r²SCAN gives Fe₂Pd₃Zn in Cmmm a largest atomic moment of 3.31 μB, a magnetisation of 0.00 T, a size of the spin polarisation at Fermi level of 0.00 % and a lead of parallel spins over the best other order of -20 meV per magnetic atom. r²SCAN gives BiNb₂V in P4₂/mmc a largest atomic moment of 1.37 μB, a magnetisation of 0.00 T, a size of the spin polarisation at Fermi level of 0.00 % and a lead of parallel spins over the best other order of -54 meV per magnetic atom. r2SCAN+U predicts that Al4Mo2O9 in P-3c1 has a largest atomic moment of 1.60 μB, a magnetisation of 0.00 T and a lead of parallel spins over the best other order of -580 meV per magnetic atom. r²SCAN gives Zr3Mn3GaSn4 in P63/mmc (remark: the magnetic order is undecided) a largest atomic moment of 3.74 μB, a magnetisation of 0.56 T, a size of the spin polarisation at Fermi level of 19 % and a lead of parallel spins over the best other order of 4 meV per magnetic atom.